DFT results

compound	space group	observed	theory	remark	result
tetragonal BaAl3Si	No. 107	-	r2SCAN	-	reflectance (450 nm) 61 %; reflectance (550 nm) 57 %; reflectance (633 nm) 57 %; reflectance (650 nm) 57 %
orthorhombic Rh5Zn	No. 65	-	r2SCAN	-	net moment 0.09 μB/atom
monoclinic Hf2(PO4)2(SO4)	No. 9	-	r2SCAN	signs depend on the cell's orientation	piezoelectric stress coefficient (e31) -0.01 C/m²; piezoelectric stress coefficient (e32) -0.04 C/m²; piezoelectric stress coefficient (e33) -0.03 C/m²; piezoelectric stress coefficient (e35) 0.07 C/m²
MoO2	I4/m	MoO2 (P21/c): formation enthalpy = -139.5 kcal/mol, or -2.016 eV/atom (298 K)	r2SCAN+U	-	energy of formation -1.93 eV/atom